DFT results

DFT-PBEsol predicts that VPtNi (Pmmm) has a unit cell volume of 76.02 Å³ and a number of atoms in the cell of 6. DFT-r2SCAN predicts that BaLaBiCuO5 (P4mm) has a unit cell volume (Z = 1) of 145.5 Å³. DFT-r2SCAN gives ScPtCu (Cmcm) a volume of the conventional unit cell (12 atoms) of 196.0 Å³. HSEsol+SOC predicts that AgAuSb2Te2 (Cm) has a conventional cell volume (Z = 2) of 324.1 Å³. r2SCAN+U+rVV10 gives Co3O2(TeO3) (P-1) a conventional cell volume of 447.5 Å³ and a number of formula units Z of 4. SevenNet-0+D3(BJ) (machine-learned potential) gives Al6As2PSb3 (P31m) a volume of the unit cell (Z = 1) of 301.9 Å³ and a volume per atom of 25.16 Å³. DFT-r2SCAN gives Zn3HfTi2N6 (C2/m) a unit cell volume (24 atoms) of 246.4 Å³. DFT (LDA) gives B2NP (R3m) a cell volume (hexagonal axes, Z = 3) of 103.3 Å³. DFT-PBEsol predicts that HgCd3Se2Te2 (Cmm2) has a unit-cell volume of 500.5 Å³, a number of atoms in the cell of 16 and a volume per atom of 31.28 Å³. DFT-r2SCAN predicts that YNbRh2Bi2 (Pmn21) has a unit-cell volume (12 atoms) of 268.1 Å³. DFT-HSE06 predicts that Li2TiSnO5 (P4/nmm) has a unit cell volume (18 atoms) of 213.8 Å³. HISS+SOC gives Ba8P4SO (C2/m) a volume of the unit cell of 968.4 Å³ and a number of formula units Z of 2. DFT-r2SCAN predicts that HfTi2Ni4As4 (Pm) has a cell volume of 164.8 Å³ and a number of atoms in the cell of 11. DFT (LDA) predicts that Fe2CoNi (Pmmm) has a cell volume of 40.09 Å³ and a number of formula units Z of 1. DFT-PBEsol predicts that FeAlO3 (R32) has a unit cell volume (hexagonal axes, 30 atoms) of 275.1 Å³ and a volume per atom of 9.171 Å³. r2SCAN+rVV10 predicts that C10H5BrCl2N2 (P21) has a cell volume V of 512.0 Å³, a number of formula units Z of 2 and a volume per atom of 12.80 Å³.